First-principles data

GGA-PBEsol run on W2Si (131) in #70 finished: work function Φ = 4.4 eV
r²SCAN run on Ti4Be5Si3 in #31 finished: volume = 12 Å³ per atom
optB86b-vdW run on YInSe3 in R3c, neutral Se vacancy, 30-atom cell, from the pure elements (remark: doubtful: it includes the strain energy of another functional's geometry) finished: formation energy = 2.0 eV
r²SCAN run on HfZrTiNi4As4 in #6 finished: shear modulus G = 73.7 GPa, Young's modulus of elasticity = 189 GPa, Poisson ratio = 0.29, mass density = 8.35 g/cm3, incompressibility K = 147 GPa, A_U = 0.09
r2SCAN with HSE06 band edges run on tetragonal perovskite strontium hafnate, antisite hafnium on the strontium sublattice (remark: The perfect crystal gains by a distortion that a defect or a carrier set off in another calculation, so it is probably unstable at 0 K, and these numbers are for the undistorted form) finished: zero-phonon line for hole capture in charge state +1 = 4.83 eV, reorganization energy for hole capture by the q = +1 defect = 1.25 eV, mean phonon energy of the q → q + 1 hole-capture transition with q = +1 = 47 meV, peak emission energy E_em for hole capture at charge +1 (if radiative) = 3.58 eV, emission linewidth at room temperature for hole capture by the +1 charge state = 0.67 eV
r²SCAN run on Sr5Ir3O12 in #189 finished: mean vibrational frequency = 319 1/cm, first-moment Debye temperature = 612 K, width of the largest phonon bandgap = 40 1/cm, zero-point energy (ZPE) = 59.3 meV/atom, isochoric specific heat capacity (298 K) = 0.331 J/g·K
r²SCAN run on La2Pt4InSn in #164 finished: shear modulus G = 35.9 GPa, Young's modulus of elasticity = 97.0 GPa, Poisson ratio = 0.35, mass density = 12.1 g/cm3, incompressibility K = 105 GPa, A_U = 0.18
r²SCAN run on Nb4Au2CN in #164 finished: unscreened Drude ħω_p = 4.48 eV, minimum Drude plasma frequency over polarization directions = 3.94 eV, energy of the lowest-lying plasmon = 15.78 eV, solar energy absorption of an opaque layer = 42 %, visible transmittance T_vis at a film thickness of 10 nm = 19 %, width of the hyperbolic frequency range = 0.00 eV
r2SCAN+rVV10 run on K3Re2OBr10 in I422 finished: conduction-band effective mass parallel to the ab plane = 33 mₑ, conduction-band effective mass along c = 5.1 mₑ
r²SCAN run on Ti3Ir2Zn in P4/mmm finished: Fermi-level DOS including spin-orbit effects = 0.90 per eV per atom, E_coh (SOC) = 5.37 eV atom⁻¹
r²SCAN run on Sr2Pt3Zn6 (10-10) in #189, 20.0 Å film finished: density of states within about 0.2 eV of the Fermi energy = 0.356 states/eV per atom
r2SCAN+rVV10 run on KNaSe3 in #36 finished: hole effective mass along the a axis = 1.1 mₑ, m_h* along c = 1.2 mₑ, hole effective mass along b = 14 mₑ
SCAN run on VRuGe in #187, on the lattice of NbRuGe finished: density of states within about 0.2 eV of the Fermi energy = 0.714 states/eV per atom, average Fermi velocity = 4.017 10⁵ m/s
r²SCAN run on TbNiIn2 in Cmcm finished: abs. cross section per particle volume (small sphere in water, 400–700 nm) = 15 μm²/μm³, abs. cross section per particle volume (small sphere in water, 700–1350 nm) = 5.3 μm²/μm³
r²SCAN run on TlHPO3 in #14 finished: shear modulus G = 10.7 GPa, Young's modulus of elasticity = 27.4 GPa, Poisson ratio = 0.28, mass density = 5.15 g/cm3, incompressibility K = 19.5 GPa, A_U = 1.5
r²SCAN run on SrIn2P2 (10-11) in #194 (remark: may be polar) finished: γ_surf = 0.8 J m⁻²
r2SCAN+rVV10 run on gallium(II) telluride in #160 finished: max. phonon frequency = 287 1/cm, mean vibrational frequency = 135 1/cm, first-moment Debye temperature = 259 K, width of the largest phonon bandgap = 73 1/cm, zero-point energy (ZPE) = 25.1 meV/atom, isochoric specific heat capacity (298 K) = 0.242 J/g·K [lab value: GaTe (monoclinic, C2/m): Debye temperature 158 K]
r²SCAN run on Co2Ni5Pt2 in C2/m finished: cobalt site moment = 2.12 μB, platinum site moment = 0.34 μB
r²SCAN run on LaAg5Al7 in #44 finished: volume = 18 Å³ per atom
r²SCAN run on ferroelectric orthorhombic hafnia finished: constant-volume temperature coefficient of the bandgap at room temperature = -0.71 meV/K, band gap ZPR at fixed lattice parameters = -511 meV, electron-phonon renormalization of the band gap at room temperature (fixed lattice) = -624 meV
r²SCAN run on Er2Pd2Pb in P4/mbm finished: number of 6p electrons per lead atom in filled states = 2.9, centre of gravity of the occupied Pb 6p states with respect to the Fermi energy = -2.64 eV
r2SCAN+rVV10 run on NiCoTe2 in #72 finished: (ρλ)_max (worst transport axis) = 60.5 ×10⁻¹⁶ Ω m²
GGA-PBEsol run on ferroferric oxide in #38, boron incorporated on the iron sublattice (site 1 of 2), 1 in 18 (remark: doubtful: it relaxed to a cell whose proportions differ from the given one's by over 8%) finished: density of states within about 0.4 eV of the Fermi energy = 0.669 states/eV per atom, spin polarisation of the electronic states near the Fermi level = -5.00 %, total spin magnetic moment of the cell = 4.021 μB, maximum local spin moment = 3.561 μB
r²SCAN run on ordered Zr0.5Ti0.5Nb7 in #65 finished: real part of the dielectric function at 633 nm = -4.6, ε_2 at 633 nm = 16
r²SCAN run on TlNbOBr4 in C2 (remark: signs depend on the cell's orientation) finished: SHG coefficient d23 = -23.6 pm/V, SHG coefficient d22 = -16.8 pm/V, SHG coefficient d16 = -8.00 pm/V, SHG coefficient d14 = 5.44 pm/V
r²SCAN run on NbMoN in #129 finished: shear modulus G = 172 GPa, Young's modulus of elasticity = 435 GPa, Poisson ratio = 0.26, mass density = 9.05 g/cm3, incompressibility K = 304 GPa, A_U = 0.23
GGA-PBEsol run on chalcopyrite AgGaS2 in I-42d, +1.5% biaxial strain in the (110) plane finished: lowest Γ-point phonon frequency excluding acoustic modes (imaginary reported as negative) = 36.82 1/cm
r²SCAN run on NbPdAl2 in #123 finished: formation enthalpy = -0.6 eV atom⁻¹
r²SCAN run on ZnInPS in #160 finished: formation enthalpy = -0.6 eV atom⁻¹
r²SCAN run on Ca10V6O25 in #147 finished: n-type DOS effective mass = 6.5 mₑ, effective conduction band density of states (300 K) = 4.2e+20 cm^-3, energy of the next conduction band above the lowest one = 0.02 eV, valence band DOS mass = 26 mₑ, effective density of states for holes at room temperature = 3.4e+21 cm^-3, energy separation between the two highest valence bands = 0.00 eV
rVV10 run on L12 CrPt3 finished: spin magnetic moment μ_S on the chromium atom = 2.72 μB, spin magnetic moment μ_S on the platinum atom = 0.04 μB [lab value: ordered moment 2.22 μB (for Cr, 300 K, ordered alloy), ordered moment 0.27 μB (Cu3Au (L1_2) type, for Pt, 298 K, antiparallel to Cr moment, neutron diffraction)]
PBE+U run on Sr3Ru2FeO9 in #63 finished: net spin moment = 0.5 μB per atom